Calculated properties

## Sb4O5 (P3m1)
r2SCAN results
volume of the conventional unit cell (54 atoms): 1141 Å³

## 2H-SnS2 (#164)
rVV10 results
volume of the unit cell (Z = 1): 70.75 Å³
volume per atom: 23.58 Å³

## trigonal Rb2PbCl6 (#164)
r²SCAN+rVV10 results
unit cell volume (9 atoms): 257.9 Å³

## tetragonal CuO (#131)
LDA results
volume of the conventional unit cell: 41.35 Å³
number of formula units Z: 2
volume per atom: 10.34 Å³

## Ti2Co3IrBe2 (Pn-3m)
r2SCAN results
cell volume (Z = 2): 183.2 Å³
volume per atom: 11.45 Å³

## tetragonal NaLaMn2O6 (#123)
MACE-MPA-0 (machine-learned potential) results
remark: not the ground state
volume of the unit cell (Z = 1): 114.7 Å³

## orthorhombic CdSnGeO4 (#26)
r2SCAN results
conventional cell volume: 183.5 Å³
number of atoms in the cell: 14

## rhombohedral Ni3AuBi8 (#148)
PBEsol results
conventional cell volume (hexagonal axes): 855.9 Å³
number of atoms in the cell: 36